Crystal & Symmetry & Theory & Result \\
\hline
Rb2PdGeO4 & P42/n & r2SCAN meta-GGA & unit cell volume (Z = 8) 1350 Å³ \\
CuAg3Cd2Ge2Te8 & C2 & r2SCAN meta-GGA & volume of the conventional unit cell 995.7 Å³; number of formula units Z 2 \\
FeCoNiAl & P4mm & DFT (PBEsol) & unit cell volume (4 atoms) 45.71 Å³; volume per atom 11.43 Å³ \\
ScCuAl2 & Fm-3m & r2SCAN meta-GGA & cell volume V 254.4 Å³; number of formula units Z 4; volume per atom 15.90 Å³ \\
Cd2TiGeO6 & R3 & DFT (PBE) & volume of the conventional unit cell (hexagonal axes) 361.7 Å³; number of formula units Z 3 \\
BaMgO2 & Pnma & DFT (PBEsol) & unit cell volume 247.2 Å³; number of formula units Z 4 \\
Hf2Si3Bi2 & Pmmn & r2SCAN+rVV10 & unit cell volume (Z = 2) 287.1 Å³; volume per atom 20.51 Å³ \\
In2AlGaPAs3 & Cm & HSE06 hybrid DFT & unit-cell volume 398.0 Å³; number of atoms in the cell 16 \\
Mg3V4(PO4)6 & P-1 & r2SCAN+U & volume of the conventional unit cell 407.0 Å³; number of atoms in the cell 37 \\
Mg3Be & P63/mmc & PET-OMAD-S (machine-learned potential) & unit cell volume (Z = 2) 146.4 Å³ \\
Ba2BiFeS5 & Pnma & LAK & unit cell volume (36 atoms) 1024 Å³ \\
Tl & P63/mmc & SCAN & unit cell volume 59.13 Å³; number of atoms in the cell 2; volume per atom 29.57 Å³ \\
In2PAs & P-6m2 & r2SCAN meta-GGA & conventional cell volume 88.77 Å³; number of formula units Z 1 \\
Zr6GaSi & P-6m2 & DFT (PBEsol) & unit cell volume (Z = 1) 156.6 Å³ \\
TbNi4Cu & P-6m2 & r2SCAN meta-GGA & unit cell volume (Z = 1) 80.58 Å³ \\
Ti2Ag & I4/mmm & DFT (PBEsol) & conventional cell volume (6 atoms) 99.52 Å³ \\
In8SbPAs6 & Cm & r2SCAN meta-GGA & volume of the conventional unit cell (32 atoms) 926.2 Å³ \\
PrDyBiO4Cl & P4mm & HSE06 hybrid DFT & cell volume 141.2 Å³; number of atoms in the cell 8; volume per atom 17.65 Å³ \\
Pb2Hg3Se5 & I-4m2 & DFT (PBEsol) & cell volume 649.3 Å³; number of formula units Z 2 \\
Ca2AcHF6 & Imm2 & DFT (PBEsol) & cell volume 262.4 Å³; number of formula units Z 2 \\
SrAg2PtGe & I4mm & PET-OMat-S (machine-learned potential) & cell volume V 220.3 Å³; number of formula units Z 2 \\
Mn4CoNi7Al4 & P-43m & SevenNet-0 (machine-learned potential) & unit cell volume 192.3 Å³; number of formula units Z 1 \\
Pt6Cu5As & Immm & r2SCAN meta-GGA & conventional cell volume 330.2 Å³; number of atoms in the cell 24; volume per atom 13.76 Å³ \\
CaCuGa2Ge & I4mm & r2SCAN meta-GGA & unit cell volume (Z = 2) 183.2 Å³ \\
Sr3Ti3O8 & Pmma & r2SCAN meta-GGA & conventional cell volume (28 atoms) 357.8 Å³ \\
Nb6Mo5Al & Immm & DFT (PBEsol) & conventional cell volume 392.3 Å³; number of atoms in the cell 24; volume per atom 16.35 Å³ \\
Tl6SeCl4 & P4/mnc & r2SCAN+rVV10 & unit-cell volume (22 atoms) 643.5 Å³ \\
Fe2CoPd & Pmmm & DFT (PBEsol) & volume of the conventional unit cell (Z = 1) 48.29 Å³ \\
MoCo3Ni4 & I4/mmm & DFT (PBEsol) & volume of the conventional unit cell 174.3 Å³; number of formula units Z 2 \\
SnI2 & R-3m & DFT-LDA & unit cell volume (hexagonal axes) 347.6 Å³; number of formula units Z 3 \\
antiperovskite Sc3InC & Pm-3m & DFT (PBEsol) & unit cell volume (Z = 1) 91.48 Å³ \\
TiW7As2 & Pmma & r2SCAN meta-GGA & cell volume (20 atoms) 322.0 Å³; volume per atom 16.10 Å³ \\